Q: What does r2SCAN+rVV10 shifted to the HSE06 gap give for MgHfSe3 (space group Cmc21)?
A: The calculated excess of the optical onset over the energy gap is 0.17 eV, the direct absorption edge (α = 10 μm⁻¹) is 2.89 eV, the coefficient of direct absorption for 589 nm light is 0.21 per μm and the ideal solar cell efficiency for a 0.5 μm thick absorber with direct absorption only is 16.8 %.

Task: estimate the r²SCAN result for Sc2Ru2Al (space group Immm).
Answer: bare intraband plasma frequency ħω_p 3.77 eV, minimum Drude plasma frequency over polarization directions 3.32 eV, lowest plasmon energy ħω_pl 14.70 eV, opaque-surface solar absorptance α_sol 41 %, visible light transmittance of a 10 nm film 23 % and width of the energy range where the principal components of Re ε differ in sign 0.00 eV